With DFT (r2SCAN), we obtain for tetragonal CaCo2Si2 [I4/mmm, tetragonal] a hardening of the highest Raman-active phonon for 1% linear compression of 13.3 cm-1.